Calculated properties

We ran r²SCAN0 on tetragonal Cs2PdSe8 [#142] and found that its calculated direct gap Eg^dir is 3.02 eV.
We ran HSE on Ca2FeO3Br [P4/nmm] and found that its highest Fe on-site moment magnitude within atom-centered spheres is 3.81 μB and its highest O on-site moment magnitude within atom-centered spheres is 0.18 μB.
When Y4InTe2Se [P2/m] is calculated with r²SCAN+rVV10, the ε2 at 3 eV excluding the intraband (Drude) term is 6.5 and the ε2 at 5 eV excluding the intraband (Drude) term is 7.5.
When Zn2InAl2 [I4/mmm] is calculated with r²SCAN, the Zn 3d PDOS at EF (states/eV/Zn atom) is 0.009, the In 5s PDOS at EF (states/eV/In atom) is 0.11, the In 5p PDOS at EF (states/eV/In atom) is 0.21 and the Al 3p PDOS at EF (states/eV/Al atom) is 0.25.
We ran GGA-PBEsol on rhombohedral In5N2P2As [#160] and found that its heat of formation is 0.05 eV/atom.
When monoclinic Hg4Br [#12] is calculated with r²SCAN+rVV10, the bare conduction-electron plasma energy Ep is 4.09 eV, the minimum principal-axis bare plasma energy ħω_p,min is 2.76 eV, the lowest plasmon energy ħω_pl is 7.48 eV, the interband absorption onset energy is 0.57 eV, the fraction of incident sunlight absorbed by an opaque specimen is 54 % and the luminous transmittance of a 10 nm thick film is 31 %.
We ran HSE on PuSe2I2 [P-1] and found that its calculated direct gap Eg^dir is 0.87 eV.
We ran HSE on a Hf substitutional on In paired with a Sn substitutional on In in bixbyite In2O3 [#206] and found that its binding energy Eb for Hf_In (q = +1) + Sn_In (q = +1) -> (Hf_In-Sn_In) (q = +2) (isolated defects minus complex) is -0.32 eV.
When tetragonal SrZnPF [#129] (temp. 300 K) is calculated with r²SCAN, the median mean free path of heat carriers is 31 nm, the median group velocity vg of the heat carriers is 2.5 km/s and the median τ of heat-carrying phonons is 10 ps.
We ran r²SCAN+rVV10 on orthorhombic ordered Hg0.5Cd0.5S [#31] and found that its K/μ is 4.29, its longitudinal sound velocity is 3.63 km/s, its transverse speed of sound is 1.53 km/s, its mean sound velocity vm is 1.73 km/s, its Debye temperature is 176 K and its minimum lattice thermal conductivity is 0.43 W/mK.
When monoclinic Pd8Si2Bi [#12] is calculated with r²SCAN, the stiffness coefficient c44 is 67.6 GPa, the stiffness coefficient c55 is 33.6 GPa, the stiffness coefficient c66 is 75.8 GPa, the stiffness coefficient c15 is -12.8 GPa, the stiffness coefficient c25 is 0.0 GPa and the stiffness coefficient c35 is -3.0 GPa.
We ran HSE06+SOC on conduction-band electrons in K-dawsonite (KAl(CO3)(OH)2) and found that its peak τ-scaled power factor σS²/τ at 300 K under the constraint abs(S) ≥ 100 μV K⁻¹ is 3.1 ×10¹⁰ W/(m K² s) and its peak τ-scaled power factor σS²/τ at 600 K under the constraint abs(S) ≥ 100 μV K⁻¹ is 9.6 ×10¹⁰ W/(m K² s).